Task: estimate the r2SCAN result for trigonal SrCaPt$_{2}$Ga$_{2}$ in P$\bar{3}$m1, #164.
Answer: shear modulus 20.1 GPa, Young's modulus 54.8 GPa, Poisson ratio 0.36, density 8.11 g/cm³, hydrostatic bulk modulus 52.6 GPa and universal anisotropy index 1.3

Task: estimate the r2SCAN+rVV10 result for triclinic ScPSe$_{2}$S$_{2}$ in P$\bar{1}$, #2.
Answer: shear modulus 14.5 GPa, Young's modulus 36.2 GPa, Poisson ratio 0.25, density 3.48 g/cm³, hydrostatic bulk modulus 20.0 GPa and universal anisotropy index 3.3

Task: estimate the r2SCAN+rVV10 result for monoclinic K$_{3}$AlSe$_{3}$ in P2$_{1}$/c, #14.
Answer: shear modulus 8.6 GPa, Young's modulus 22.7 GPa, Poisson ratio 0.32, density 2.99 g/cm³, hydrostatic bulk modulus 20.4 GPa and universal anisotropy index 0.93

Q: What does r2SCAN give for Cs2CaH4 in I4/mmm?
A: The shear modulus is 11 GPa and the Young's modulus is 26 GPa.